r²SCAN gives TmSc3O6 (C2) a volume of the conventional unit cell of 1987 Å³ and a number of formula units Z of 16.
HISS gives Mg5Cu3 (Cmmm) a volume of the conventional unit cell of 276.9 Å³, a number of atoms in the cell of 16 and a volume per atom of 17.30 Å³.
GGA-PBE predicts that ferroelectric LiNbO3 (R3c) has a volume of the conventional unit cell (hexagonal axes) of 326.1 Å³ and a number of atoms in the cell of 30.
GGA-PBEsol gives WTiN (Pmn2_1) a volume of the conventional unit cell of 71.06 Å³ and a number of formula units Z of 2.
GGA-PBE gives TaNbS5 (Pm) a volume of the conventional unit cell of 173.2 Å³, a number of atoms in the cell of 7 and a volume per atom of 24.74 Å³.
PET-OMAD-S (machine-learned potential) predicts that In2AlBN4 (Cm) has a volume of the conventional unit cell (Z = 2) of 183.5 Å³.
SevenNet-l3i5 (machine-learned potential) predicts that Li2HfTa (Pmm2) has a volume of the conventional unit cell (Z = 1) of 75.39 Å³.
r²SCAN predicts that BaCeAcN3 (P21/m) has a volume of the conventional unit cell (12 atoms) of 239.8 Å³.
r2SCAN+D3(BJ) gives dimorphite (tetraarsenic trisulfide) a volume of the conventional unit cell of 737.9 Å³ and a number of atoms in the cell of 28.
GGA-PBEsol predicts that spinel-type potassium cadmium cyanide has a volume of the conventional unit cell (88 atoms) of 2104 Å³.
r²SCAN gives Au2HPS4 (P1) a volume of the conventional unit cell of 192.2 Å³ and a number of atoms in the cell of 8.
GGA-PBEsol predicts that Cr3Au5 (Cmmm) (remark: not the ground state; doubtful: it relaxed to a cell whose proportions differ from the given one's by over 8%) has a volume of the conventional unit cell (Z = 2) of 261.4 Å³ and a volume per atom of 16.34 Å³.
r2SCAN+rVV10 predicts that C15H18N2O3 (P2_1) has a volume of the conventional unit cell of 675.6 Å³ and a number of formula units Z of 2.
WC gives Cu2InGaO4 (P-3m1) a volume of the conventional unit cell of 97.92 Å³, a number of atoms in the cell of 8 and a volume per atom of 12.24 Å³.
optB88-vdW gives MgGeSe2 (P-3m1) a volume of the conventional unit cell (Z = 1) of 91.66 Å³.
r²SCAN predicts that Ta2W2As (P4/nmm) has a volume of the conventional unit cell (10 atoms) of 168.9 Å³.